Within r2SCAN+U, tetragonal barium yttrium iron oxide (BaYFe2O5) (P4/mmm, #123) is found to have a field gradient Vzz (Ba) of 9.82 ×10²¹ V/m², a field gradient's asymmetry (Ba) of 0.00, a quadrupole coupling size (Ba) of 56.0 MHz, a highest NQR line (Ba) of 28.0 MHz, a field gradient Vzz (Y) of 0.90 ×10²¹ V/m² and a field gradient's asymmetry (Y) of 0.00.
LaRuGeSi2 (I4mm) was studied in DFT-r2SCAN, where its field gradient Vzz (La) equals 0.70 ×10²¹ V/m², its field gradient's asymmetry (La) equals 0.00, its quadrupole coupling size (La) equals 3.48 MHz, its highest NQR line (La) equals 0.745 MHz, its field gradient Vzz (Ru) equals -1.73 ×10²¹ V/m² and its field gradient's asymmetry (Ru) equals 0.00.